First-principles data

According to PBEsol, HgGaAlS3Se [P1] (-3% biaxial strain in the (010) plane) has a lowest optical phonon frequency at Γ (imaginary shown as negative) of 51.48 cm⁻¹, a mean clamped-ion dielectric constant of 7.148 and a static refractive index n(0) averaged over directions of 2.674.
At the r2SCAN with HSE06 band edges level, a V_S center in MgZn₂S₃ [Imm2] (Wyckoff 4d, x = 0, y = 0.17, z = 0.26) shows a (0/+2) level relative to the valence band maximum of 1.90 eV, a (0/+2) level's depth below the conduction band minimum of 1.79 eV, a (-1/0) level relative to the valence band maximum of 3.27 eV, a (-1/0) level's depth below the conduction band minimum of 0.43 eV, a (-2/-1) level relative to the valence band maximum of 3.50 eV and a (-2/-1) level's depth below the conduction band minimum of 0.20 eV.
At the r2SCAN + SOC level, orthorhombic MnCoSi [Pnma] shows a magnetic polarization J (spin only) of 1.28 T.
At the r2SCAN+rVV10 with HSE06 band edges level, Se vacancy in HgIn4As4Se [R3m] (remark: further charges may be stable) shows a (0/+2) level relative to the valence band maximum of 0.14 eV and a (0/+2) level's depth below the conduction band minimum of 0.16 eV.
According to r2SCAN, Y₆GeSe₅ [C2/m] has a maximum ρλ over the transport axes of 19.9 ×10⁻¹⁶ Ω m².
According to HSE06, HgCd₄Se₅ [I-4] has a mean atomic volume of 29.1 Å³/atom.
At the r2SCAN level, Pd₂Ag₂Bi [C2/m] shows an EFG tensor eigenvalue Vzz for Bi of 25.9 ×10²¹ V/m², an EFG asymmetry (Bi) of 0.35, a magnitude of the Bi quadrupole coupling constant of 265 MHz and a highest-frequency Bi NQR line of 43.7 MHz.
At the r2SCAN level, MgAgSb [F-43m] shows a calculated density of 6.12 g/cc, an energy relative to competing phases of 20 meV per atom, an E_coh of 2.64 eV per atom and an electronic density of states at the Fermi level N(EF) of 0.13 per eV per atom.